Y$_{4}$ScN$_{5}$ (I4/m, No. 87) was studied in r2SCAN meta-GGA, where its conventional cell volume equals 280.8 Å³ and its number of formula units Z equals 2.